Simulation summary

triclinic Al11O15N (P1), native N interstitial (N_i) by r2SCAN with HSE06 band edges (remark: further charges may be stable) → (0/-1) charge transition level above the VBM 3.48 eV, (0/-1) charge transition level below the CBM 2.47 eV
cubic Co7Fe9 (Pm-3m), (1 1 1) facet, 4 Fe termination above 4 Co by DFT (r2SCAN) → work function Φ 4.11 eV
monoclinic Ag2SiS3(001) on a half-Heusler HoNiSb(110) substrate by r2SCAN+rVV10 with HSE06 band edges (remark: 4f levels left out) → valence band discontinuity ΔE_v (positive if higher in the film) -1.98 eV, conduction band discontinuity ΔE_c (positive if higher in the film) 0.12 eV
triclinic C10H9ClN2O6 (P-1) by r2SCAN+rVV10 → formation energy relative to the convex hull 486 meV/atom, cohesive energy 4.74 eV per atom, mass density 1.67 g cm⁻³